## Ca2Rh2O7 [Fd-3m]
r2SCAN results
cell volume V (Z = 8): 1053 Å³

## Pd2AuCuSn4 [P-3m1]
AM05 results
cell volume: 158.7 Å³
number of formula units Z: 1

## CuMnO2 [C2/m]
PBE results
cell volume (Z = 2): 94.56 Å³

## BaCu2(TeO3)2Cl2 [P21]
r²SCAN+U results
cell volume (Z = 2): 458.6 Å³
volume per atom: 17.64 Å³